First-principles data

* HfCo7 [P4/mmm]: r2SCAN L* 82, CIE 1976 a* coordinate -1, yellowness (b*) 2, CIELAB chroma C* 2
* amorphous 65.8SnO2-26.8Al2O3-7.4In2O3 (mol%): r²SCAN+rVV10 (remark: a learned potential made the glass; this method failed its lab check; its conductivities tend to be low) harmonic (Allen-Feldman) thermal conductivity at 100 K 0.410 W m-1 K-1, harmonic (Allen-Feldman) thermal conductivity at 150 K 0.579 W m-1 K-1, harmonic (Allen-Feldman) thermal conductivity at 200 K 0.705 W m-1 K-1, harmonic (Allen-Feldman) thermal conductivity at 250 K 0.797 W m-1 K-1, harmonic (Allen-Feldman) thermal conductivity at 400 K 0.948 W m-1 K-1, harmonic (Allen-Feldman) thermal conductivity at 500 K 0.995 W m-1 K-1
* cubic scandium molybdenum nitride Sc3MoN4 [Pm-3m, no. 221]: r2SCAN highest magnetic moment on any atom 1.20 μ_B, Js 0.00 T, energetic preference for ferromagnetism over the lowest-lying alternative ordering -236 meV per magnetic atom
* cubic Y2O3 [Ia-3], interstitial H next to interstitial H: r2SCAN metastable ε(2+/+) − Ev 3.86 eV, metastable ε(+/0) − Ev 0.75 eV, metastable acceptor ionization energy (0/−) 4.44 eV, metastable ε(−/2−) − Ev 1.68 eV
* orthorhombic Ca2Pd2Cu intermetallic [Immm, no. 71]: r2SCAN electron-phonon coupling strength λ 0.158, average distance an electron travels between collisions at 300 K 21.92 nm
* AlB2-type MgB2 [P6/mmm]: r2SCAN (remark: doubtful) index of refraction at 589 nm 1.009
* tetragonal potassium indium fluoride K2InF5 [P4/mmm, no. 123]: r2SCAN minimum optical phonon frequency ω_min at the Γ point (imaginary modes negative) -66.44 cm^-1, mean high-frequency relative permittivity 1.870, static refractive index n(0) averaged over directions 1.367, optical anisotropy Δn (ne − no) 0.027
* SrCo3Pd4O12 [Im-3]: r²SCAN+U mean Bader effective charge QB of Sr 1.64 e, mean Bader effective charge QB of Co 1.50 e, mean Bader effective charge QB of Pd 1.39 e, mean Bader effective charge QB of O -0.98 e
* AgCrSnSe2S2 [Imm2]: r2SCAN shear elastic modulus 27.0 GPa, modulus of elasticity 71.7 GPa, Poisson ratio 0.33, mass density 5.34 g/cm^3, hydrostatic bulk modulus 70.0 GPa, universal anisotropy 0.64
* LaCoGe [P4/nmm]: r2SCAN electric field gradient (EFG) Vzz at lanthanum nuclei 4.17 ×10²¹ V/m², lanthanum electric field gradient (EFG) asymmetry parameter 0.12, size of the La NMR quadrupolar coupling CQ 20.8 MHz, highest La NQR frequency 4.44 MHz, electric field gradient (EFG) Vzz at cobalt nuclei -2.46 ×10²¹ V/m², cobalt electric field gradient (EFG) asymmetry parameter 0.56
* ε-InSe [P-6m2]: r²SCAN+rVV10 and r²SCAN wavenumber of the most intense infrared band 176 cm^-1, infrared intensity IIR of the strongest IR-active phonon 221 km/mol, summed IR intensity ΣI_IR 270 km/mol, maximum polar-mode LO frequency ωLO 213 cm^-1
* monoclinic potassium yttrium indium selenide K3Y2InSe6 [C2/m, no. 12]: r²SCAN+rVV10 number of electrons in occupied 4p states per Se atom 4.9, normalized first moment of the occupied Se 4p projected density of states about the VBM -1.46 eV